Simulation summary

## AgBi3S5 [C2/m]
r2SCAN results
ratio of bulk to shear moduli (K/G): 2.62
longitudinal wave velocity: 3.15 km/s
transverse sound velocity: 1.59 km/s
average elastic wave velocity vm: 1.78 km/s
Debye temperature TD: 181 K
lower limit of lattice thermal conductivity: 0.41 W/m-K

## CBrF3 [P21/c]
r2SCAN+rVV10 results
ratio of bulk to shear moduli (K/G): 1.89
longitudinal wave velocity: 2.25 km/s
transverse sound velocity: 1.25 km/s
average elastic wave velocity vm: 1.39 km/s
Debye temperature TD: 162 K
lower limit of lattice thermal conductivity: 0.40 W/m-K

## Gd5O4(SeO3)2Br3 [C2/m]
r2SCAN results
ratio of bulk to shear moduli (K/G): 1.97
longitudinal wave velocity: 3.86 km/s
transverse sound velocity: 2.13 km/s
average elastic wave velocity vm: 2.37 km/s
Debye temperature TD: 273 K
lower limit of lattice thermal conductivity: 0.67 W/m-K

## La6SbAs3Te2 [C2/m]
r2SCAN+rVV10 results
remark: metallic, and in good metals electrons carry most of the heat
ratio of bulk to shear moduli (K/G): 1.75
longitudinal wave velocity: 4.30 km/s
transverse sound velocity: 2.45 km/s
average elastic wave velocity vm: 2.72 km/s
Debye temperature TD: 256 K
lower limit of lattice thermal conductivity: 0.51 W/m-K

## Ca4Bi6O13 [Amm2]
r2SCAN results
ratio of bulk to shear moduli (K/G): 2.21
longitudinal wave velocity: 3.79 km/s
transverse sound velocity: 2.01 km/s
average elastic wave velocity vm: 2.25 km/s
Debye temperature TD: 264 K
lower limit of lattice thermal conductivity: 0.68 W/m-K

## V2Pd9Pt [P4/mmm]
r2SCAN results
remark: metallic, and in good metals electrons carry most of the heat
ratio of bulk to shear moduli (K/G): 2.64
longitudinal wave velocity: 4.93 km/s
transverse sound velocity: 2.47 km/s
average elastic wave velocity vm: 2.77 km/s
Debye temperature TD: 337 K
lower limit of lattice thermal conductivity: 0.92 W/m-K

## K2Zn2Be2Si3O11 [Imma]
r2SCAN results
ratio of bulk to shear moduli (K/G): 2.19
longitudinal wave velocity: 7.25 km/s
transverse sound velocity: 3.86 km/s
average elastic wave velocity vm: 4.32 km/s
Debye temperature TD: 559 K
lower limit of lattice thermal conductivity: 1.6 W/m-K

## Nb4GaC2N [P-6m2]
r2SCAN results
remark: metallic, and in good metals electrons carry most of the heat
ratio of bulk to shear moduli (K/G): 1.69
longitudinal wave velocity: 7.15 km/s
transverse sound velocity: 4.11 km/s
average elastic wave velocity vm: 4.57 km/s
Debye temperature TD: 579 K
lower limit of lattice thermal conductivity: 1.6 W/m-K

## Sc5Sn3S [P63/mcm]
r2SCAN results
remark: metallic, and in good metals electrons carry most of the heat
ratio of bulk to shear moduli (K/G): 1.36
longitudinal wave velocity: 5.61 km/s
transverse sound velocity: 3.42 km/s
average elastic wave velocity vm: 3.77 km/s
Debye temperature TD: 403 K
lower limit of lattice thermal conductivity: 0.89 W/m-K

## La4CoNi3 [Pmm2]
r2SCAN results
remark: metallic, and in good metals electrons carry most of the heat
ratio of bulk to shear moduli (K/G): 4.05
longitudinal wave velocity: 3.03 km/s
transverse sound velocity: 1.31 km/s
average elastic wave velocity vm: 1.47 km/s
Debye temperature TD: 155 K
lower limit of lattice thermal conductivity: 0.39 W/m-K

## Sr2Mo2O5N [Pmmm]
r2SCAN+U results
remark: metallic, and in good metals electrons carry most of the heat
ratio of bulk to shear moduli (K/G): 1.96
longitudinal wave velocity: 7.23 km/s
transverse sound velocity: 3.99 km/s
average elastic wave velocity vm: 4.44 km/s
Debye temperature TD: 566 K
lower limit of lattice thermal conductivity: 1.5 W/m-K

## BaNi3(P2O7)2 [P21/c]
r2SCAN+U results
ratio of bulk to shear moduli (K/G): 1.79
longitudinal wave velocity: 6.35 km/s
transverse sound velocity: 3.60 km/s
average elastic wave velocity vm: 4.00 km/s
Debye temperature TD: 523 K
lower limit of lattice thermal conductivity: 1.5 W/m-K

## Mg2Au3Zn [P4/mmm]
r2SCAN results
remark: metallic, and in good metals electrons carry most of the heat
ratio of bulk to shear moduli (K/G): 3.31
longitudinal wave velocity: 3.54 km/s
transverse sound velocity: 1.64 km/s
average elastic wave velocity vm: 1.85 km/s
Debye temperature TD: 215 K
lower limit of lattice thermal conductivity: 0.58 W/m-K

## V3(PO4)2 [P21/c]
r2SCAN+U results
ratio of bulk to shear moduli (K/G): 2.17
longitudinal wave velocity: 5.60 km/s
transverse sound velocity: 2.99 km/s
average elastic wave velocity vm: 3.34 km/s
Debye temperature TD: 425 K
lower limit of lattice thermal conductivity: 1.2 W/m-K

## Ca2ScCrO6 [P21/c]
r2SCAN+U results
ratio of bulk to shear moduli (K/G): 1.92
longitudinal wave velocity: 8.48 km/s
transverse sound velocity: 4.70 km/s
average elastic wave velocity vm: 5.23 km/s
Debye temperature TD: 694 K
lower limit of lattice thermal conductivity: 2.0 W/m-K

## C6H8AgBrN2 [P21/c]
r2SCAN+rVV10 results
ratio of bulk to shear moduli (K/G): 3.00
longitudinal wave velocity: 3.02 km/s
transverse sound velocity: 1.45 km/s
average elastic wave velocity vm: 1.63 km/s
Debye temperature TD: 220 K
lower limit of lattice thermal conductivity: 0.68 W/m-K

## ZnPdO3 [R-3]
r2SCAN results
ratio of bulk to shear moduli (K/G): 3.61
longitudinal wave velocity: 6.05 km/s
transverse sound velocity: 2.72 km/s
average elastic wave velocity vm: 3.07 km/s
Debye temperature TD: 416 K
lower limit of lattice thermal conductivity: 1.3 W/m-K

## BiMnSn2Se5 [Cmc21]
r2SCAN+rVV10 results
remark: metallic, and in good metals electrons carry most of the heat
ratio of bulk to shear moduli (K/G): 2.40
longitudinal wave velocity: 2.42 km/s
transverse sound velocity: 1.25 km/s
average elastic wave velocity vm: 1.40 km/s
Debye temperature TD: 139 K
lower limit of lattice thermal conductivity: 0.31 W/m-K

## ScNbRh6 [Fm-3m]
r2SCAN results
remark: metallic, and in good metals electrons carry most of the heat
ratio of bulk to shear moduli (K/G): 1.83
longitudinal wave velocity: 6.21 km/s
transverse sound velocity: 3.49 km/s
average elastic wave velocity vm: 3.88 km/s
Debye temperature TD: 473 K
lower limit of lattice thermal conductivity: 1.2 W/m-K

## CrTaTe4 [C2/m]
r2SCAN+rVV10 results
remark: metallic, and in good metals electrons carry most of the heat
ratio of bulk to shear moduli (K/G): 1.55
longitudinal wave velocity: 2.73 km/s
transverse sound velocity: 1.61 km/s
average elastic wave velocity vm: 1.78 km/s
Debye temperature TD: 176 K
lower limit of lattice thermal conductivity: 0.36 W/m-K

## CuV4Se8 [F-43m]
r2SCAN results
remark: metallic, and in good metals electrons carry most of the heat
ratio of bulk to shear moduli (K/G): 3.04
longitudinal wave velocity: 4.09 km/s
transverse sound velocity: 1.96 km/s
average elastic wave velocity vm: 2.20 km/s
Debye temperature TD: 240 K
lower limit of lattice thermal conductivity: 0.60 W/m-K

## La2TiRh4Si3 [P-4m2]
r2SCAN results
remark: metallic, and in good metals electrons carry most of the heat
ratio of bulk to shear moduli (K/G): 2.74
longitudinal wave velocity: 5.34 km/s
transverse sound velocity: 2.65 km/s
average elastic wave velocity vm: 2.97 km/s
Debye temperature TD: 338 K
lower limit of lattice thermal conductivity: 0.86 W/m-K

## LaPd2Au2Zn [Cmmm]
r2SCAN results
remark: metallic, and in good metals electrons carry most of the heat
ratio of bulk to shear moduli (K/G): 3.25
longitudinal wave velocity: 3.87 km/s
transverse sound velocity: 1.81 km/s
average elastic wave velocity vm: 2.04 km/s
Debye temperature TD: 226 K
lower limit of lattice thermal conductivity: 0.58 W/m-K

## Mn4Fe3Al [Immm]
r2SCAN results
remark: metallic, and in good metals electrons carry most of the heat
ratio of bulk to shear moduli (K/G): 1.59
longitudinal wave velocity: 5.53 km/s
transverse sound velocity: 3.23 km/s
average elastic wave velocity vm: 3.59 km/s
Debye temperature TD: 457 K
lower limit of lattice thermal conductivity: 1.2 W/m-K